Calculated properties

According to HSE06 with spin–orbit coupling, free carriers (electrons) in La(CN2)F in #63 has a thermoelectric power at 300 K and a carrier density of 1e+18 cm⁻³ of -458 μV/K, a thermoelectric power at 300 K and a carrier density of 1e+19 cm⁻³ of -264 μV/K, a thermoelectric power at 300 K and a carrier density of 1e+20 cm⁻³ of -98 μV/K and a thermoelectric power at 300 K and a carrier density of 1e+21 cm⁻³ of -22 μV/K. According to r²SCAN, Zr4GeC2Sb in P-6m2 has an interband ε_2 at 0.5 eV of 58, an interband ε_2 at 0.75 eV of 38, an interband ε_2 at 1 eV of 30, an interband ε_2 at 1.25 eV of 24, an interband ε_2 at 1.5 eV of 21 and an interband ε_2 at 2 eV of 15. According to r²SCAN, NiCuAl2 intermetallic in #225 has an interband ε_2 at 0.5 eV of 9.1, an interband ε_2 at 0.75 eV of 2.6, an interband ε_2 at 1 eV of 2.0, an interband ε_2 at 1.25 eV of 3.8, an interband ε_2 at 1.5 eV of 5.7 and an interband ε_2 at 2 eV of 26. At the HSE level, C20H11F2NO2 in P-1 shows a calculated band gap of 2.78 eV. At the r2SCAN+U level, Mg2CrF6 (magnesium chromium fluoride) in #136 shows a depth of the other spin channel's band edge below the valence band maximum of 4.92 eV and a conduction band edge splitting ΔE_c between spin channels of 1.09 eV. According to r2SCAN+rVV10, CsEu2Cl5 (cesium europium chloride) in #140 has a depth of the other spin channel's band edge below the valence band maximum of 4.12 eV and a conduction band edge splitting ΔE_c between spin channels of 0.67 eV. At the r2SCAN+rVV10 level, Fm-3m Ag(110) on Cmc21 BaZnF4(010) (remark: this method failed a lab check: work of separation) shows an ideal work of separation of 0.515 J/m^2. According to r²SCAN, ScCu4Zn intermetallic in #216 has a N_3d(E_F) of Sc in states/(eV·Sc atom) of 0.78, a N_3d(E_F) of Cu in states/(eV·Cu atom) of 0.11 and a N_3d(E_F) of Zn in states/(eV·Zn atom) of 0.005.